Simulation summary

triclinic RhPS4 (P-1) | r2SCAN+rVV10 and r2SCAN | hole polaron coupling constant (Froehlich alpha) 0.487 | binding energy of the hole polaron 19 meV | mean energy of the longitudinal polar phonons 39 meV
PbBi2Nb2O9 (Cmc21) | r²SCAN | hole polaron coupling constant (Froehlich alpha) 3.82 | binding energy of the hole polaron 236 meV | mean energy of the longitudinal polar phonons 59 meV
monoclinic ErCl3 (C2/m) | r2SCAN+rVV10 and r2SCAN | hole polaron coupling constant (Froehlich alpha) 5.72 | mean energy of the longitudinal polar phonons 29 meV